We ran r2SCAN on ordered LaPtSb0.5P0.5 (P3m1) and found that its formation energy from the elements is -1.4 eV atom⁻¹.

We ran r2SCAN on MgNb5O8 (P4/m) and found that its formation energy from the elements is -2.4 eV atom⁻¹.

When Hg4Be3SnTe8 (P-4) is calculated with r²SCAN+rVV10, the formation energy from the elements is -0.2 eV atom⁻¹.

In the lab, Lu2O3 (C-type (bcc), Ia-3) shows a formation enthalpy of -1879 kJ/mol (298.15 K). When Lu2O3 (R-3c) is calculated with r2SCAN, the formation energy from the elements is -3.8 eV atom⁻¹.

We ran r2SCAN on Mo2Pd9Zn (P4/mmm) and found that its formation energy from the elements is -0.1 eV atom⁻¹.

We ran r2SCAN on As2CeNi (I4/mmm) and found that its formation energy from the elements is -1.0 eV atom⁻¹.

We ran r2SCAN on BePt5Rh2SiTi (I4mm) and found that its formation energy from the elements is -0.7 eV atom⁻¹.

When Ni3Te2 (P21/m) is calculated with r²SCAN+rVV10, the formation energy from the elements is -0.2 eV atom⁻¹.

We ran LDA on Ba2O8Ru3 (C2/m) (remark: doubtful: it includes the strain energy of another functional's geometry) and found that its formation energy from the elements is -2.0 eV atom⁻¹.

When FeInPt2 (P4/mmm) is calculated with HSE06 (remark: not the ground state), the formation energy from the elements is -0.5 eV atom⁻¹.

When Na2BeTiS4 (I-4) is calculated with r2SCAN, the formation energy from the elements is -1.3 eV atom⁻¹.

Experimentally, FeSi (P213) has a formation enthalpy of -80.3 kJ/mol (298 K). When FeSi (Pm-3m) is calculated with r2SCAN, the formation energy from the elements is -0.3 eV atom⁻¹.